We ran HSE06 + SOC on valence-band holes in monoclinic F8Ge2Hf (space group C2/m, no. 12) and found that its Seebeck coefficient at 300 K (doping 1e+18 per cm³) is 714 μV/K, its Seebeck coefficient at 300 K (doping 1e+19 per cm³) is 516 μV/K, its Seebeck coefficient at 300 K (doping 1e+20 per cm³) is 320 μV/K and its Seebeck coefficient at 300 K (doping 1e+21 per cm³) is 142 μV/K.
When trigonal C2HfTa3 (space group P-3m1, no. 164) is calculated with r²SCAN, the field gradient Vzz (Hf) is -6.59 ×10²¹ V/m², the field gradient's asymmetry (Hf) is 0.00, the quadrupole coupling size (Hf) is 537 MHz, the highest NQR line (Hf) is 115 MHz, the field gradient Vzz (Ta) is -5.94 ×10²¹ V/m² and the field gradient's asymmetry (Ta) is 0.03.
We ran r²SCAN+rVV10 on AgCd3Br8 (space group C2/m) and found that its net magnetic moment is 0.00 μB/atom.
We ran r²SCAN+rVV10 on Ca2Cu (space group Pnma) and found that its mean phonon frequency (Ca) is 134 cm-1 and its mean phonon frequency (Cu) is 118 cm-1.
When orthorhombic KPuS3Zn (space group Cmcm, no. 63) is calculated with r²SCAN+rVV10, the magnetisation is 0.39 T.
When orthorhombic PdSi3Y2 (space group Fmmm, no. 69) is calculated with r²SCAN, the colour CIELAB (L*) is 74, the colour CIELAB (a*) is 1, the colour CIELAB (b*) is 4 and the colour CIELAB (C*) is 4.
When tetragonal O4TaY (space group P-4m2, no. 115) is calculated with PBEsol, the hole mass (harmonic mean over directions) is 1.330 m_e.
We ran r²SCAN on orthorhombic CCa4N4 (space group Pnma, no. 62) and found that its volume is 15.6 Å³/atom.